Computed values

At the r2SCAN meta-GGA level, the hafnium sulfide HfS (space group P63/mmc) shows a unit cell volume (Z = 2) of 69.52 Å³. At the HSE06 hybrid DFT level, antifluorite K2ReCl6 (space group Fm-3m) (remark: not the ground state) shows a unit cell volume (Z = 4) of 997.0 Å³. At the r2SCAN meta-GGA level, Mg4Pb4Te3SSe4 (space group P1) shows a unit cell volume (16 atoms) of 427.2 Å³. At the r2SCANh level, the lithium lutetium niobium oxide LiLu2NbO6 (space group R3) shows a unit cell volume (hexagonal axes) of 375.0 Å³, a number of formula units Z of 3 and a volume per atom of 12.50 Å³.